Calculated properties

## Ti3Te4 [R-3m], on the lattice of Sn3Te4
HSE06 hybrid DFT results
largest local magnetic moment (spin contribution): 1.376 Bohr magnetons

## Ag2NiPbO4 [P2/m]
HISS results
remark: not the ground state
largest local magnetic moment (spin contribution): 1.770 Bohr magnetons

## CsK2RhO2 [I4/mmm], +2% biaxial strain in the (001) plane
SCAN+rVV10 results
largest local magnetic moment (spin contribution): 1.384 Bohr magnetons

## (100) K3NiO2 surface [P42/mnm], 9.0 Å film
r2SCAN meta-GGA results
largest local magnetic moment (spin contribution): 0.853 Bohr magnetons

## (11-20) CsMnVCl6 surface [P312], 9.5 Å film
r2SCAN meta-GGA results
largest local magnetic moment (spin contribution): 4.568 Bohr magnetons

## Sr3LaRuZnO8 [Amm2], -1.6% biaxial strain in the (100) plane
r2SCAN meta-GGA results
largest local magnetic moment (spin contribution): 2.007 Bohr magnetons
E(ε) − E(0): 5.531 meV/atom
average in-plane stress (σxx + σyy)/2 (tensile > 0): -3.893 GPa

## CaMnF6 [C2/m]
r2SCAN+SOC results
largest local magnetic moment (spin contribution): 2.763 Bohr magnetons
magnitude of the largest atomic orbital magnetic moment: 0.018 Bohr magnetons
total energy with respect to the R-3 structure: 5.51 meV/atom

## NiBiO4 [I41md]
HSE06 hybrid DFT results
largest local magnetic moment (spin contribution): 1.065 Bohr magnetons

## Pr2Fe2O3Se2 [I4/mmm], -1.5% biaxial strain in the (001) plane
HSE06 hybrid DFT results
largest local magnetic moment (spin contribution): 3.256 Bohr magnetons

## Ba2CuNiO4 [C2/m]
optB88-vdW results
largest local magnetic moment (spin contribution): 0.446 Bohr magnetons

## CaTiCl5 [C2/c]
HISS results
largest local magnetic moment (spin contribution): 0.879 Bohr magnetons

## Mn2CoZn [F-43m]
r2SCAN+rVV10 results
remark: not the ground state
largest local magnetic moment (spin contribution): 3.659 Bohr magnetons